Calculated properties

Formula, Symmetry, System, Functional, Remark, Result, expt.
Ca2NiRhSb2, Ibam, -, r²SCAN, -, Sb NQCC (absolute value) 57.9 MHz; highest pure quadrupole resonance frequency of antimony 16.9 MHz, -
Y5RuAu4, P4/mmm, -, r²SCAN, -, "plasma energy ħω_p 4.67 eV; root mean square (RMS) electron velocity on the Fermi surface 5.69 ×10⁵ m/s; λ × ρ0 13.9 ×10⁻¹⁶ Ω m²; ħω_p,min 4.47 eV; largest intraband plasma frequency 4.76 eV; ρλ along the most favorable axis 12.7 ×10⁻¹⁶ Ω m²", -
Cs3K2AgBi2, R-3m, -, r2SCAN shifted to the HSE06 gap+SOC, -, theoretical E_onset − Eg 0.47 eV; direct absorption onset at α = 10 μm⁻¹ 1.75 eV; α_dir(589 nm) 28 per μm; ideal solar conversion efficiency of a 0.5 micron thick PV cell without phonon-assisted absorption 15.9 %, -
Pd2AuIn2, P4/mbm, -, r²SCAN, -, small-sphere absorption in water over the 400–700 nm range 19 μm²/μm³; small-sphere absorption in water over the 700–1350 nm range 6.4 μm²/μm³, -
Li(110) on TiB(210) (FeB structure), -, -, r2SCAN+rVV10, -, W_sep 1.99 J/m^2; Wad (capped at 2γ_metal) 1.10 J/m^2; Young's contact angle 0 degrees; interface spacing 1.81 angstrom, -
Na2Ti2Sb2O, I4/mmm, -, LAK, -, lattice parameter a 4.215 angstrom; lattice constant c 16.501 angstrom, "a = 4.144, c = 16.561 Å (anti-K2NiF4 type)"
PtAu3, C2/m, -, r²SCAN, -, maximum ρλ over the transport axes 11.8 ×10⁻¹⁶ Ω m², -
BaSi6ON8, Imm2, point defect K_Ba, r2SCAN with HSE06 band edges, further charges may be stable, (-/0) CTL above the VBM 1.08 eV; (-/0) CTL below the CBM 4.54 eV, -
SrGa2Ge2, Pnma, -, r²SCAN, -, ε2^inter(3 eV) 24; ε2^inter(5 eV) 7.4, -
rock-salt quicklime, -, "Ca 2p core level, reference: calcium, in space group 225", r²SCAN, -, core-level-to-VBM binding energy difference 343.58 eV; BE shift -2.62 eV; initial-state CLS -5.15 eV; screening contribution to ΔEB 2.53 eV, -
C6H8Ag2N4O6S, P-1, -, r2SCAN+rVV10, -, electron effective mass parallel to the layers 2.5 m0; electron density-of-states effective mass 7.6 m0; electron effective density of states (Nc) at 300 K 5.2e+20 per cm³; energy distance from the lowest conduction band to the next 0.04 eV; hole effective mass 8.7 m0; effective hole mass in the layer plane 5.8 m0, -
magnesium orthostannate, Pbam, CB electrons, HSE06+SOC, -, thermopower at 600 K for a doping level of 1e+18 cm⁻³ -441 uV/K; thermopower at 600 K for a doping level of 1e+19 cm⁻³ -248 uV/K; thermopower at 600 K for a doping level of 1e+20 cm⁻³ -89 uV/K, -